HSE06 + spin-orbit coupling predicts that mobile electrons in strontium hexafluoroaurate in P-4m2, tetragonal has a S (900 K, doping 1e+18 cm⁻³) of -764 μV/K, a S (900 K, doping 1e+19 cm⁻³) of -566 μV/K, a S (900 K, doping 1e+20 cm⁻³) of -369 μV/K and a S (900 K, doping 1e+21 cm⁻³) of -178 μV/K.